According to DFT (r2SCAN), orthorhombic Zr4HfN6 in Cmcm has a calculated band gap of 0.00 eV.

At the DFT (r2SCAN) level, cubic CuNiTiMg in F-43m shows a density of states at the Fermi energy of 0.79 per eV per atom.

At the AMSET without the carriers' screening of phonons (r2SCAN's bands fitted to HSE06's, with spin-orbit coupling) level, hexagonal Ba3CoC3N3 in P6_3/m shows a relative contribution of polar optical phonons to hole scattering in the pure crystal at 600 K of 96 %, a best-to-worst-axis S²σ ratio at 600 K from AMSET, at the hole concentration that maximises the best-axis S²σ of 8.7, a maximum p-type power factor along the best axis at 600 K from AMSET of 11.7 μW/(cm K²), a σ (p = 10¹⁹ cm⁻³, 600 K, AMSET) of 3 S/cm and a hole mobility at p = 10¹⁹ cm⁻³ and 600 K (AMSET) of 2 cm² V⁻¹ s⁻¹.

According to DFT (r2SCAN), tetragonal Ir8Ta in I4/mmm has a formation energy of -0.27 eV per atom.

At the optB86b-vdW level, Sb on the Ge site in monoclinic HfGe2SiO8 in C2/m (1 of 4 replaced) shows a calculated largest gap near E_F of 1.494 eV and a calculated electronic gap between occupied and empty levels of 0.000 eV.

At the r2SCAN+rVV10 level, tetragonal NiFrPS4 in I4/mcm shows a VB1–VB2 splitting of 0.11 eV.

According to DFT (r2SCAN), Y2Rh4Pt2B in I4/mmm has an Y 4d partial density of states at the Fermi level per eV per Y atom of 0.18, a Rh 4d partial density of states at the Fermi level per eV per Rh atom of 1.27, a Pt 5d partial density of states at the Fermi level per eV per Pt atom of 0.74 and a B 2p partial density of states at the Fermi level per eV per B atom of 0.13.

At the DFT (r2SCAN) level, N on the S site in rhombohedral GdKS2 in R-3m (dopant: N, 3.85%) shows a net μ_spin per cell of 90 μ_B and a largest local spin magnetic moment μ_spin of 7.001 μ_B.

At the PET-OMat-S (machine-learned potential) level, orthorhombic NbTaP2 in Pmm2 (under biaxial strain of -1.5% in the (010) plane) (remark: without LO-TO splitting) shows a top zone-centre optical mode of 395 cm⁻¹.

At the r2SCAN+rVV10 level, rhombohedral SnCrTe3 in R-3 shows a Fermi-level density of states g(E_F) in the presence of SOC of 0.46 per eV per atom.

According to DFT (r2SCAN), Sc4RhPt2Ag in R-3m has a reflectivity (450 nm) of 22 %, a reflectivity (550 nm) of 49 %, a reflectivity (633 nm) of 54 % and a reflectivity (650 nm) of 56 %.

At the hybrid DFT (HSE06) level, orthorhombic Al7In5O18 in P222_1 shows a calculated band gap of 4.32 eV.

According to hybrid DFT (HSE06), tetragonal YCs3F6 in I4/mmm has a calculated smallest direct gap of 7.32 eV and a calculated E_g^SOC of 7.28 eV.

According to DFT (r2SCAN), orthorhombic AlIr2YB in Cmcm has a calculated E_g^SOC of 0.00 eV.

At the r2SCAN with HSE06 band edges level, H at an interstitial site in hexagonal Li3P (remark: further charges may be stable) shows a (+1/-1) level relative to the valence band maximum of 0.88 eV and a (+1/-1) level's depth below the conduction band minimum of 0.43 eV.

According to r2SCAN+rVV10, the cubic BP (110)/zinc-blende BeTe (110) interface has an ideal work of separation (W_sep) of 0.915 J m⁻², a closest atomic contact across the interface of 2.03 angstrom and an interface dipole barrier of 1.04 eV.

According to DFT (r2SCAN), trigonal PdCaSeO6 in P312 (calculated at 300 K) has a median group velocity v_g of the heat carriers in the most thermally resistive direction of 1.9 km/s and a median relaxation time τ of the heat carriers in the most thermally resistive direction of 15 ps.

According to hybrid DFT (HSE06), cubic Al3Ho in Pm-3m has a σ/τ (undoped, 300 K) of 820 ×10¹⁸ per Ω m s, a σ/τ (undoped, 600 K) of 820 ×10¹⁸ per Ω m s and a σ/τ (undoped, 900 K) of 810 ×10¹⁸ per Ω m s.

As measured, Al2CaSi2O8 (P-1) has a bulk modulus of 85 GPa (Ca-feldspar). According to DFT (r2SCAN), anorthite (Al2CaSi2O8) in P-1 has a band gap pressure coefficient of 55.0 meV/GPa, a calculated volumetric deformation potential of the energy gap of -4.79 eV, a calculated volume deformation potential of the minimum direct band gap of -4.79 eV and an incompressibility K of 86.9 GPa.

At the r2SCAN shifted to the HSE06 gap level, triclinic NbAgS4 in P1 shows a long-wavelength refractive index of 2.75, an ε_inf of 7.55, an index of refraction at 589 nm of 3.47, a static electronic birefringence of 0.385, a refractive-index anisotropy at 589 nm of 1.246 and a direct optical absorption onset E_onset at 1 μm⁻¹ of 2.00 eV.

At the DFT (r2SCAN) level, rhombohedral Sn2Ag2Sr2Ba in R-3m shows a color coordinate L* of 76, a CIELAB red-green coordinate a* of -4, a color parameter b* of 3 and a chroma C* of 5.

At the r2SCAN+rVV10 level, triclinic TaFrSiS5 in P-1 shows an EFG V_zz (Fr) of -7.66 ×10²¹ V/m², a Fr-site field-gradient asymmetry parameter of 0.74, an EFG V_zz (Ta) of 10.0 ×10²¹ V/m², a Ta-site field-gradient asymmetry parameter of 0.41, a magnitude of C_Q(Ta) of 768 MHz and a highest-frequency Ta NQR line of 162 MHz.

At the DFT (r2SCAN) level, monoclinic Sn4Pt2Pd in Cm shows a formation energy of -0.47 eV per atom.

At the r2SCAN with HSE06 band edges level, F on the O site in orthorhombic Cs3IO5 in Cmcm (on the 8g position, fractional coordinates 0.19, 0.75, 0.25) shows a zero-phonon energy for electron capture at a centre of charge +1 of 2.32 eV and a classical ΔE_b for nonradiative electron capture at charge +1 of 0.03 eV.

At the DFT (r2SCAN) level, Rb2U3O8(TeO3)2 in P-1 shows a conduction-band effective mass at 2° from the a axis of 15 mₑ.

According to r2SCAN+rVV10 and r2SCAN, monoclinic ZnIO4H in Cc has a conduction-band Fröhlich electron–phonon coupling constant of 5.01, an electron polaron binding energy of 203 meV, a Fröhlich coupling constant α for holes of 5.50 and a mean energy of the longitudinal polar phonons of 37 meV.

At the DFT (r2SCAN) level, tetragonal Mn2CrV in P4/mmm shows a reflectivity (450 nm) of 47 %, a reflectivity (550 nm) of 50 %, a reflectivity (633 nm) of 46 % and a reflectivity (650 nm) of 46 %.

At the r2SCAN+rVV10 level, amorphous Ge0.1Sb0.23Se0.67 (remark: a learned potential made the glass) shows a harmonic phonon specific heat at 500 K of 0.278 J/g·K and a harmonic phonon specific heat at 600 K of 0.280 J/g·K.

According to DFT (r2SCAN), orthorhombic CuLi2Br3 in Imm2 has an electron effective mass along a of 0.32 mₑ, an effective mass of electrons along the crystallographic c axis of 0.38 mₑ and an effective mass of electrons along the crystallographic b axis of 0.39 mₑ.

At the r2SCAN+rVV10 with HSE06 band edges level, Cr on the Al site in monoclinic Al2Cs3Sb3 in P2_1/m (in the growth limit that most favours this defect) (remark: further charges may be stable) shows an E_form at the VBM (q = +1) of 0.21 eV, an E_form at the VBM (q = 0) of 0.64 eV, an E_form at the VBM (q = -1) of 1.37 eV and an E_form at the VBM (q = -2) of 2.64 eV.

At the DFT (r2SCAN) level, a (110)-oriented monoclinic GaMg2PN4 surface in Pc (remark: may be polar) shows a surface energy per unit area of 1.74 J m⁻².

At the DFT (r2SCAN) level, Ba2Ag4GaSn3 in P-4m2 shows a ρλ figure of merit along the worst transport axis of 23.7 ×10⁻¹⁶ Ω m².